| crystal | symmetry | theory | result |
|---|---|---|---|
| orthorhombic Cs2LiGeCl5 | Cmc21 | r²SCAN+rVV10 | electron mass (along a) 0.36 m_e; electron mass (along c) 5.2 m_e |
| orthorhombic Er2(SO4)3 | Pbcn | DFT (r2SCAN) | electron mass (along a) 0.65 m_e; electron mass (along c) 0.68 m_e; electron mass (along b) 0.79 m_e |
| Ba4Bi2O9 | P-1 | DFT (r2SCAN) | electron mass (at 6° from a) 0.68 m_e; electron mass (at 4° from b) 0.95 m_e; electron mass (at 4° from the normal to the ab plane) 1.3 m_e |
| monoclinic V2(SO4)3 | C2/c | r²SCAN+U | electron mass (along b) 3.7 m_e; electron mass (at 6° from c) 3.8 m_e; electron mass (at 6° from the normal to the bc plane) 23 m_e |
| Cs3LaPm2S6 | C2/m | r²SCAN+rVV10 | electron mass (at 2° from the normal to the ab plane) 0.60 m_e; electron mass (across that direction) 0.50 m_e |
| CaAgSb | Pnma | DFT (r2SCAN) | electron mass (along c) 0.31 m_e; electron mass (along b) 0.48 m_e; electron mass (along a) 1.3 m_e |
| α-LiIO3 | - | DFT (r2SCAN) | electron mass (in the ab plane) 1.2 m_e; electron mass (along c) 0.90 m_e |
| rhombohedral Sc2AlCrO6 | R3 | r²SCAN+U | electron mass (in the ab plane) 26 m_e |
| rhombohedral Pb2EuSbO6 | R-3 | DFT (r2SCAN) | electron mass (in the ab plane) 9.1 m_e; electron mass (along c) 4.2 m_e |
| orthorhombic MgZrN2 | Pnma | DFT (r2SCAN) | electron mass (along b) 0.35 m_e; electron mass (along a) 0.80 m_e; electron mass (along c) 1.4 m_e |
| triclinic C16H18N2O9 | P1 | r²SCAN+rVV10 | electron mass (at 2° from a) 2.6 m_e; electron mass (at 4° from the normal to the ac plane) 10 m_e |
| rhombohedral Bi3O3(AsO4) | R3m | DFT (r2SCAN) | electron mass (in the ab plane) 2.9 m_e; electron mass (along c) 0.47 m_e |